When PtAu in P4/mmm, No. 123 is calculated with DFT-PBE, the unit cell volume (6 atoms) is 101.4 Å³ and the volume per atom is 16.89 Å³.
When D022 VAl3 in I4/mmm, No. 139 is calculated with B3LYP, the unit cell volume is 117.2 Å³, the number of formula units Z is 2 and the volume per atom is 14.65 Å³.
When ScNb4C4N in I4/mmm, No. 139 is calculated with DFT-PBEsol, the unit cell volume is 220.2 Å³ and the number of atoms in the cell is 20.
We ran HISS+SOC on Zr2PtRu3Si4 in P-4m2, No. 115 and found that its unit cell volume is 153.1 Å³ and its number of atoms in the cell is 10.